Simulation summary

[r2SCAN+rVV10] Sn4SI6 [C2/m, #12]: average Sn Bader charge = 1.01 e, average S Bader charge = -1.01 e, average I Bader charge = -0.50 e